Na₂Si (space group #152); r2SCAN; average volume per atom 31.1 A^3/atom
ZnInAlTeSe3 (space group P1), holes; r2SCAN with spin–orbit coupling; thermopower S with 1e+18 carriers/cm³ at 900 K 670 uV/K; thermopower S with 1e+19 carriers/cm³ at 900 K 473 uV/K; thermopower S with 1e+20 carriers/cm³ at 900 K 284 uV/K; thermopower S with 1e+21 carriers/cm³ at 900 K 126 uV/K
Cs₅AuO₂Te (space group #123); PET-OMat-S (machine-learned potential); Voigt–Reuss–Hill shear modulus 7.13 GPa; VRH Young's modulus 18.83 GPa; stiffness matrix element C11 30.05 GPa; stiffness matrix element C12 8.23 GPa; stiffness matrix element C13 11.49 GPa; stiffness matrix element C33 35.39 GPa
Nb₄AlSiN₂ (space group #187); rev-vdW-DF2 (remark: doubtful: it includes the strain energy of another functional's geometry); heat of formation -0.80 eV per atom
La₂Au₆Al₃ (space group #167); r2SCAN; n(Al 3p) per atom summed over filled states 2.5; Al 3p-band center vs. E_F (occupied states) -3.68 eV
K₂NiP₂ (space group #63), at 300 K; r2SCAN; wavenumber below which modes carry 50% of the heat in a polycrystal with 100 nm grains 54 cm⁻¹; wavenumber below which modes carry 90% of the heat in a polycrystal with 100 nm grains 116 cm⁻¹
Sr2NbN3 (space group C2/c), interstitial Nb; DD-RSH-CAM; E(+/0) - E_VBM 2.64 eV; E_CBM - E(+/0) 1.24 eV; E(0/-) - E_VBM 2.99 eV; E_CBM - E(0/-) 0.89 eV
Sr₂CdWO₆ (space group #14), (011) facet; r2SCAN; surface energy 1.12 J m-2
Al₄N₂PAs (space group #82); PBEsol; frequency of the lowest Γ-point optical mode (negative values denote imaginary frequencies) 150.1 cm⁻¹; average lattice thermal conductivity at 300 K 35.22 W/m·K; lattice contribution to the thermal conductivity normal to the c axis at 300 K 37.00 W/m·K; κ_L along the c axis at 300 K 31.66 W/m·K; average lattice thermal conductivity of the isotopically pure crystal at 300 K 35.23 W/m·K
Rb₂Cu₂PuSe₄ (space group #12); r2SCAN+rVV10; main component V_zz of the EFG tensor at Rb -3.15 ×10²¹ V/m²; (V_xx − V_yy)/V_zz at the Rb site 0.04; magnitude of the Rb quadrupole coupling constant 10.2 MHz; highest-frequency Rb NQR line 5.08 MHz; main component V_zz of the EFG tensor at Cu -0.96 ×10²¹ V/m²; (V_xx − V_yy)/V_zz at the Cu site 0.70
CuAuBi (space group P-3m1); r2SCAN+rVV10; Im ε_inter at ħω = 3 eV 10; Im ε_inter at ħω = 5 eV 4.5
MgSnO₂ (space group #107), +0.5% biaxial strain in the (100) plane; HSE06+D3; average volume per atom 16.7 A^3/atom